compound  space group  functional  result
W2SSe3  P2/m  optB88-vdW  unit cell volume 249.1 Å³; number of atoms in the cell 12; volume per atom 20.76 Å³
ScLaSi2  Amm2  PET-OMat-S (machine-learned potential)  volume of the unit cell (8 atoms) 178.8 Å³
RhBi3  Im-3  r2SCAN+rVV10  unit cell volume 899.8 Å³; number of formula units Z 8; volume per atom 28.12 Å³
AlSn  R-3m  GGA-PBE  unit cell volume (hexagonal axes) 138.4 Å³; number of formula units Z 3
Hf4AuGaN2  P-6m2  r2SCAN+SOC  unit cell volume 124.6 Å³; number of formula units Z 1
Li2BaPbO4  I-42m  r²SCAN  unit cell volume (16 atoms) 232.5 Å³
ScRh4In3  Pmmm  CHGNet 0.3.0 (machine-learned potential)  unit cell volume (Z = 1) 136.6 Å³
B2 CuZr  -  WC  conventional cell volume (2 atoms) 33.55 Å³
ZrNbNi2Si4  P4mm  SevenNet-l3i5 (machine-learned potential)  volume of the unit cell (Z = 1) 115.5 Å³
In2GaAlAsP3  Pmm2  PBE+D3  unit-cell volume 190.9 Å³; number of formula units Z 1; volume per atom 23.86 Å³
FeAl2Br8  C2/m  r2SCAN+U+rVV10  unit cell volume (Z = 2) 662.9 Å³
Cd2FeV2O8  Cmce  PBE+U  unit cell volume 699.9 Å³; number of atoms in the cell 52